## GaPt₂V in P4/mmm, No. 123
r²SCAN results
Neel temperature: 780 K
mean field temperature: 1190 K
Curie Weiss temperature: -1150 K
magnon bandwidth: 345 meV
fastest magnon speed: 110 km/s

## Ag2MgGeTe4 in I-4
r2SCAN+rVV10 results
density: 5.44 g/cm³
energy above competing phases: 26 meV/atom
cohesive energy: 3.07 eV/atom

## FK in P6₃/mmc, No. 194
r²SCAN results
formation energy: -2.89 eV per atom
expt.: FK (rock-salt, Fm-3m): formation enthalpy = -134.46 kcal/mol

## As₂Rb₂Se₆U in C2/m, No. 12
r2SCAN+rVV10 results
net magnetic moment: 0.00 μB per atom

## Cd2InPaO6 in R3
r²SCAN results
electron mass (in the ab plane): 0.48 m_e
electron mass (along c): 0.52 m_e

## HfV2Al4 in I4/mmm
r²SCAN results
states at Fermi level with spin-orbit coupling: 0.23 per eV per atom
cohesive energy with spin-orbit coupling: 4.66 eV/atom

## ordered Mg₀.₂Cd₀.₂Zn₀.₆S in R3m, No. 160, +2% (0001) biaxial strain
LDA results
computed smallest direct gap: 1.501 eV

## Ca₂CeIr in Cmcm, No. 63
HSE results
density of states within about 0.2 eV of the Fermi level: 0.448 states/eV per atom
spin polarisation near the Fermi level: 3.21 %
largest spin moment on one atom: 0.973 μB

## BaH₂S₈ in P1̄, No. 2
r2SCAN+rVV10 results
energy above hull: 76 meV/atom
cohesive energy: 3.32 eV/atom
density: 2.61 g/cm³

## AgGa₅S₈ in P4̄2m, No. 111
r²SCAN results
largest Pockels coefficient: 2.60 pm/V
largest n3r: 34.8 pm/V
largest n3r over the permittivity along the field: 3.90 pm/V

## IrLaSc in Pnma, No. 62
r²SCAN results
mean interband ε2 from 800 to 2500 nm: 35

## CaIn₄Ni in Pmma, No. 51
r²SCAN results
colour CIELAB (L*): 85
colour CIELAB (a*): 3
colour CIELAB (b*): 1
colour CIELAB (C*): 3

## MgCdSSe in P3m1, at 4 GPa
LDA results
volume: 23.0 Å³ per atom

## AlCu₆Si in P4/mmm, No. 123
r²SCAN results
resistivity times mean free path along worst axis: 10.0 ×10⁻¹⁶ Ω m²

## a-Ti₀.₈Pr₀.₂O₁.₉ in contact with GaN
dielectric-dependent PBE0 results
remark: a learned potential made the glass; 4f levels left out
computed insulator gap: 4.691 eV

## Bi₂CaO₆Ru in C2, No. 5
HSE results
computed band gap: 1.73 eV